Calculated properties

| Compound | Space group | System | Method | Remark | m_h* (harmonic average over directions) [m₀] |
|---|---|---|---|---|---|
| Ba2AsCl | R-3m | - | r2SCAN | doubtful | 1.515 |
| trigonal C2HfSi | P3m1 | uniaxial strain ε = -1.6% along [1-100] | r2SCAN | - | 0.663 |
| cubic Mg3O4Zn | Pm-3m | (001)-plane biaxial strain: -1% | r2SCAN | doubtful | 0.905 |
| monoclinic S4SiSn2 | P2_1/c | - | r2SCAN | doubtful | 1.148 |